Calculated properties

crystal, symmetry, method, lattice parameter along the a axis [Å], unit-cell edge length b [Å], length of lattice vector c [Å], density [g/cc], average nearest-neighbor distance [Å], β (conventional cell) [°]
Hf2Ti2SnS10, No. 12, r²SCAN+D3(BJ), 21.91, 3.547, 8.470, 4.652, 2.462, 104.7